First-principles data

bismuth iron aluminum oxide (Bi2FeAlO6) (space group Pc) by r²SCAN+U => V/N 11.9 Å^3/atom
lithium barium germanide (Li2BaGe) (space group Pmmn) by r²SCAN+rVV10 => ρ 3.76 g/cm^3, energy relative to the most stable decomposition products -19 meV per atom, E_coh 2.86 eV/atom, DOS at the Fermi level 0.08 per eV per atom
bcc Li, -1.6% biaxial strain in the (001) plane by DFT-PBEsol => product of resistivity and electron mean free path in the ab plane 9.407 10⁻¹⁶ Ω m², bulk resistivity × MFP, c direction 9.450 10⁻¹⁶ Ω m², energy difference ΔE with respect to the unstrained lattice -0.119 meV per atom, mean in-plane stress (negative in compression) -0.011 GPa
K3AgSe2 (space group R-3c) by r²SCAN+rVV10 => min. optical phonon freq. (Γ point) 50 cm-1, wavenumber of the highest vibrational mode at the Brillouin zone center with TO–LO splitting 266 cm-1
TlLi2Sb (space group Fm-3m) by PET-OMAD-S (machine-learned potential) => E_form -0.43 eV/atom
Cs-Rh-Tl-Pb compound Cs3RhTl2Pb2 (space group P4/mmm) by DFT-r2SCAN => magnetization M 0.00 μ_B/atom
Eu2SiO4 (space group P-3m1) by DFT-r2SCAN => ρ 6.42 g/cm^3, E_coh 6.04 eV/atom, DOS at the Fermi level 0.08 per eV per atom [measured: Eu2SiO4 (monoclinic, P21/c): density = 6.67 g/cm³ (single crystal, 293 K)]
potassium thallium zinc chloride (KTl2ZnCl5) (space group P21) by r²SCAN+rVV10 => ρ 4.84 g/cm^3, E_coh 3.06 eV/atom
O3-NaCoO2 by DFT-PBEsol => elastic stiffness c44 76.93 GPa, VRH Poisson's ratio 0.246, isotropic aggregate V_P 7.401 km/s, speed of sound (shear waves, polycrystal) 4.296 km/s, elastic-constant Debye temperature T_D 675.0 K
magnesium chloride (MgCl2) (space group P42/mnm) by DFT-r2SCAN => magnetization M 0.00 μ_B/atom
potassium gold bromide (KAuBr4) (space group I4/mcm) by r²SCAN+rVV10 => ρ 4.74 g/cm^3, energy relative to the most stable decomposition products 43 meV per atom, E_coh 2.57 eV/atom [measured: KAuBr4 (P21/c): density = 4.84 g/cm³ (pycnometry)]
LiNbI2Br4 (space group P1) by HSEsol => calculated min. direct gap 1.73 eV, ρ 4.34 g/cm^3